Calculated properties

SnGaIn6 [P-1] / r²SCAN / bulk modulus B: 43 GPa
GaMgSr [P4/nmm] / r²SCAN / mean Bader charge on strontium atoms: 1.28 e / mean Bader charge on magnesium atoms: 1.32 e / mean Bader charge on gallium atoms: -2.59 e
rock-salt zirconium nitride [Fm-3m], dilute S impurity / r²SCAN (remark: it replaces N) / solution energy at the solubility limit: 2.27 eV / solute misfit volume: 11.2 Å³ per solute atom / binding energy Eb of the most strongly bound adjacent solute–vacancy pair: 1.01 eV
C3N3Cl3 (cyanuric chloride) [C2/c] / r²SCAN+rVV10 shifted to the HSE06 gap / refractive index n for 589 nm light polarised almost normal to the a–b plane: 1.54 / principal refractive index at 589 nm (3° from a): 1.95 / RI at 589 nm (along b): 1.96
C10H10BrNO3S [P-1] / r²SCAN+rVV10 / mean C Bader volume: 9.5 Å³ / mean H Bader volume: 5.9 Å³ / mean O Bader volume: 18.6 Å³ / mean N Bader volume: 11.5 Å³ / mean S Bader volume: 5.7 Å³ / mean Br Bader volume: 35.9 Å³
AlZr6O [R-3] / mBEEF / formation energy: -0.81 eV per atom
TlBa2ReN4 [P21/m] / r²SCAN + SOC / energy separation of the spin-split valence bands: 0.00 meV / valence-band spin-splitting coefficient α: 0.00 eV Å / spin splitting ΔCB: 0.00 meV / spin-splitting parameter α of the conduction band: 0.00 eV Å
Cr4AlNiS8 [F-43m] / r²SCAN and HSE06 / frequency of the strongest IR mode: 421 cm⁻¹ / highest infrared intensity among the vibrational modes: 2112 km/mol / total IR intensity: 3970 km/mol / ωLO,max: 445 cm⁻¹
AgCa2Sb [P4/mmm] / r²SCAN+rVV10 / unscreened Drude plasma frequency ħω_p: 2.94 eV / lowest of the three principal unscreened plasma energies: 2.64 eV / lowest plasmon energy: 12.10 eV / localised surface plasmon Q factor (−ε1/ε2) for 633 nm light: 0.14 / solar absorptance αs (opaque): 51 % / luminous transmittance of a 10 nm thick film: 40 %
C4H7NO6P2S2 [P-1] / HSE06 / calculated VBM–CBM gap: 3.87 eV
SrTiIr2Al [I-4m2] / r²SCAN / color coordinate L*: 74 / a*: 6 / yellowness (b*): -4 / C*: 8
Zr2CoPdZn [P21/m] / r²SCAN / NN Co–Zn separation: 2.43 angstrom / NN Zr–Co separation: 2.61 angstrom / NN Pd–Zn separation: 2.64 angstrom
IrAs3 (iridium triarsenide) [Im-3] / BLYP / bulk modulus B: 107 GPa; vs experiment: bulk modulus = 150 GPa (skutterudite)
LiInMo3O8 [P3m1], interstitial H / r²SCAN with HSE06 band edges / (+1/0) defect level above the top of the valence band: 1.20 eV / (+1/0) defect level below the bottom of the conduction band: 1.48 eV / (0/-1) defect level above the top of the valence band: 2.36 eV / (0/-1) defect level below the bottom of the conduction band: 0.32 eV
Tl2PbMgBr6 [P21/c] / r²SCAN+rVV10 / Tl 6s PDOS per atom integrated over occupied states: 2.0 / barycentre of the filled part of the Tl 6s band referenced to the valence band edge Ev: -3.26 eV / Tl 6p PDOS per atom integrated over occupied states: 0.8 / Pb 6s PDOS per atom integrated over occupied states: 2.0 / barycentre of the filled part of the Pb 6s band referenced to the valence band edge Ev: -6.46 eV / Pb 6p PDOS per atom integrated over occupied states: 1.3
B3 beryllium telluride / HSE06, of the electrons alone, at long wavelengths / birefringence: 0.000 / index of refraction: 2.609; vs experiment: refractive index = 2.65 (at 589 nm)